DFT results

Al2Sc3N5 [#166] was studied in PET-OMat-S (machine-learned potential), where its unit cell volume (hexagonal axes) equals 308.9 Å³, its number of formula units Z equals 3 and its volume per atom equals 10.30 Å³. Within optB86b-vdW, mohite (SnCu2S3) is found to have a unit cell volume (24 atoms) of 483.8 Å³ and a volume per atom of 20.16 Å³. Al2Ba3Ge2 [#71] was studied in SevenNet-0 (machine-learned potential), where its cell volume V (14 atoms) equals 456.5 Å³ and its volume per atom equals 32.61 Å³. Ga2Sb2Te5 [#160] was studied in r²SCAN+rVV10, where its unit-cell volume (hexagonal axes) equals 865.6 Å³, its number of atoms in the cell equals 27 and its volume per atom equals 32.06 Å³.